DFT results

GaSb (100) contacted by V3B2 by r2SCAN with HSE06 band edges (remark: this method failed its lab check) -> electron barrier 0.45 eV, hole barrier 0.08 eV
Ag(111) on SrO(110) (rock salt structure) by r2SCAN+rVV10 with HSE06 band edges -> electron barrier 2.13 eV
CdSe (000-1) contacted by TiGe2 by r2SCAN with HSE06 band edges (remark: this method failed a lab check: a barrier's change between two contacts on one III–V crystal; this method failed a lab check: a barrier's change between two nitrides or other such compounds on Si or Ge) -> electron barrier 0.312 eV, hole barrier 1.10 eV
Cmcm Zr3AlN(001) on Cmcm BaPdS2(010) by r2SCAN+rVV10 with HSE06 band edges (remark: this method failed a lab check: a barrier's change between two metals on one substrate) -> electron barrier 0.00369 eV, hole barrier 1.20 eV
α-Al (111)/monoclinic InTaO4 (110) by r2SCAN+rVV10 with HSE06 band edges (remark: this method failed a lab check: a barrier's change between two metals on one substrate) -> electron barrier 0.75 eV, hole barrier 4.61 eV
ZnTe (110) contacted by TiAl by r2SCAN with HSE06 band edges (remark: this method failed a lab check: a barrier's change between two contacts on one III–V crystal; this method failed a lab check: a barrier's change between two nitrides or other such compounds on Si or Ge) -> electron barrier 1.10 eV, hole barrier 0.86 eV
cubic HoTe (100)/cuprite Cu2O (111) by r2SCAN+rVV10 with HSE06 band edges (remark: this method failed a lab check: a barrier's change between two metals on one substrate; 4f levels left out) -> electron barrier 0.813 eV, hole barrier 1.14 eV
monolayer ZrNCl on Ni(110) by r2SCAN+rVV10 with HSE06 band edges (remark: this method failed a lab check: a barrier's change between two contacts, against spectra) -> electron barrier 0.001 eV, hole barrier 2.881 eV
P-6m2 TaN(10-10) on C2/m Al2O3(100), fit 2 by r2SCAN+rVV10 with HSE06 band edges (remark: this method failed a lab check: a barrier's change between two metals on one substrate) -> electron barrier 3.56 eV, hole barrier 3.08 eV
hexagonal NdGa2 (10-11)/β-Mg2Si (111) by r2SCAN+rVV10 with HSE06 band edges (remark: this method failed a lab check: a barrier's change between two metals on one substrate; 4f levels left out) -> electron barrier -0.0260 eV, hole barrier 0.564 eV
AlN (0001) contacted by Ga by r2SCAN with HSE06 band edges (remark: this method failed its lab check) -> electron barrier 2.38 eV, hole barrier 3.23 eV
hexagonal Co (0001)/α-Li2O (111) by r2SCAN+rVV10 with HSE06 band edges (remark: this method failed a lab check: a barrier's change between two metals on one substrate) -> electron barrier 4.79 eV, hole barrier 1.88 eV
Cu (001) in contact with Hf-terminated orthorhombic perovskite-type SrHfO3 (010) by r2SCAN+rVV10 with HSE06 band edges -> electron barrier 2.39 eV
monoclinic Ir4Si5 (001)/trigonal MgBr2 (0001) by r2SCAN+rVV10 with HSE06 band edges (remark: this method failed a lab check: a barrier's change between two metals on one substrate) -> electron barrier 1.73 eV, hole barrier 3.73 eV
1L Sb2Te3/IrTe2 by r2SCAN+rVV10 with HSE06 band edges (remark: this method failed a lab check: a barrier's change between two contacts, against spectra) -> electron barrier 0.229 eV, hole barrier 0.505 eV
Cd2SeTe (001) contacted by NiB by r2SCAN with HSE06 band edges (remark: this method failed its lab check) -> electron barrier 0.08 eV, hole barrier 1.02 eV
Pm-3m YPt3(100) on Cmcm Sr3Sn2O7(100) by r2SCAN+rVV10 with HSE06 band edges (remark: this method failed a lab check: a barrier's change between two metals on one substrate) -> electron barrier 0.150 eV, hole barrier 3.98 eV
diamond (100) contacted by Ti by r2SCAN with HSE06 band edges (remark: this method failed its lab check) -> electron barrier 3.64 eV, hole barrier 1.66 eV
Pnma TiSi(210) on P42/mnm SnO2(100) by r2SCAN+rVV10 with HSE06 band edges (remark: this method failed a lab check: a barrier's change between two metals on one substrate) -> electron barrier -0.42 eV, hole barrier 3.28 eV
Pm-3m ScAl3(100) on P42/mnm ZnF2(110) by r2SCAN+rVV10 with HSE06 band edges (remark: this method failed a lab check: a barrier's change between two metals on one substrate) -> electron barrier 1.18 eV, hole barrier 4.97 eV
hexagonal Ru (0001)/tetragonal SnO2 (100), fit 3 by r2SCAN+rVV10 with HSE06 band edges (remark: this method failed a lab check: a barrier's change between two metals on one substrate) -> electron barrier -0.156 eV, hole barrier 3.01 eV
AlGaN2 (000-1) contacted by La by r2SCAN with HSE06 band edges (remark: this method failed its lab check) -> electron barrier 1.69 eV, hole barrier 2.49 eV
Si (110) contacted by TaGe2 by r2SCAN with HSE06 band edges -> electron barrier 0.530 eV, hole barrier 0.589 eV
InAs (100) contacted by Ho by r2SCAN with HSE06 band edges (remark: this method failed a lab check: a barrier's change between two contacts on one III–V crystal; this method failed a lab check: a barrier's change between two nitrides or other such compounds on Si or Ge; 4f levels left out) -> electron barrier -0.42 eV, hole barrier 0.67 eV
hexagonal close-packed Lu (0001)/C-type Gd2O3 (110) by r2SCAN+rVV10 with HSE06 band edges (remark: this method failed a lab check: a barrier's change between two metals on one substrate; 4f levels left out) -> electron barrier 0.86 eV, hole barrier 4.53 eV
hexagonal Ti (10-11)/orthorhombic AlGaN2 (010) [wurtzite (10-10)] by r2SCAN+rVV10 with HSE06 band edges (remark: this method failed a lab check: a barrier's change between two metals on one substrate) -> electron barrier 2.00 eV, hole barrier 2.39 eV
Ga2AsSb (001) contacted by Gd by r2SCAN with HSE06 band edges (remark: this method failed a lab check: a barrier's change between two contacts on one III–V crystal; this method failed a lab check: a barrier's change between two nitrides or other such compounds on Si or Ge; 4f levels left out) -> electron barrier -0.13 eV, hole barrier 0.54 eV
fcc Co (111)/tetragonal BaZrN2 (001) by r2SCAN+rVV10 with HSE06 band edges (remark: this method failed a lab check: a barrier's change between two metals on one substrate) -> electron barrier 1.66 eV, hole barrier 0.32 eV
P-3m1 TiSe2(0001) on I-42d ZnGeP2(101) by r2SCAN+rVV10 with HSE06 band edges (remark: this method failed a lab check: a barrier's change between two metals on one substrate) -> electron barrier 1.45 eV, hole barrier 0.419 eV
1L MoSe2/1T-TaSe2 by r2SCAN+rVV10 with HSE06 band edges (remark: this method failed a lab check: a barrier's change between two contacts, against spectra) -> electron barrier 1.089 eV, hole barrier 0.716 eV
Cu (001) in contact with fluorite-type BaF2 (110) by r2SCAN+rVV10 with HSE06 band edges -> electron barrier 3.59 eV
AlSb (110) contacted by YGa2 by r2SCAN with HSE06 band edges (remark: this method failed its lab check) -> electron barrier 0.82 eV, hole barrier 0.75 eV